Simulation summary

PBEsol+DMFT run on VNiSi (Pnma), (0 1 0) facet, t_film = 3.5 Å finished: γel = 19.881 mJ/(mol K²)
DFT-r2SCAN run on Ni5Pt2Cu (I4/mmm) finished: energy above hull (E_hull) = 96 meV/atom, cohesion energy = 4.82 eV per atom, DOS at EF = 1.13 per eV per atom, bare Sommerfeld coefficient = 21.36 mJ/(mol K²), D_calc = 12.95 g/cm³, formation enthalpy with spin-orbit coupling = -0.003 eV per atom
DFT-r2SCAN run on Rh2IrGa8 (C2/m) finished: energy above hull (E_hull) = 65 meV/atom, cohesion energy = 4.11 eV per atom, DOS at EF = 0.30 per eV per atom, bare Sommerfeld coefficient = 7.7 mJ/(mol K²), D_calc = 9.17 g/cm³, formation enthalpy with spin-orbit coupling = -0.399 eV per atom
DFT-r2SCAN run on ZnPt2AuO6 (Cmmm) finished: energy above hull (E_hull) = 72 meV/atom, cohesion energy = 4.00 eV per atom, DOS at EF = 0.25 per eV per atom, bare Sommerfeld coefficient = 5.9 mJ/(mol K²), D_calc = 10.69 g/cm³, formation enthalpy with spin-orbit coupling = -0.689 eV per atom
PBEsol+DMFT run on BaNiSe3 (P63/mmc) finished: γel = 10.100 mJ/(mol K²)
r²SCAN+rVV10, harmonic, at constant volume run on Zr5Sb3As (P6_3/mcm) finished: harmonic heat capacity CV at 298 K (r2SCAN) = 213.3 J/(mol K)
r²SCAN+rVV10 run on Ta2PtSe2S4 (C2/m) finished: energy above hull (E_hull) = 34 meV/atom, cohesion energy = 5.42 eV per atom, DOS at EF = 0.14 per eV per atom, bare Sommerfeld coefficient = 2.97 mJ/(mol K²), D_calc = 7.52 g/cm³, formation enthalpy with spin-orbit coupling = -0.909 eV per atom
DFT-r2SCAN run on Nb5Ru6Pt (Immm) finished: energy above hull (E_hull) = 57 meV/atom, cohesion energy = 6.61 eV per atom, DOS at EF = 0.67 per eV per atom, bare Sommerfeld coefficient = 19.1 mJ/(mol K²), D_calc = 11.24 g/cm³, formation enthalpy with spin-orbit coupling = -0.311 eV per atom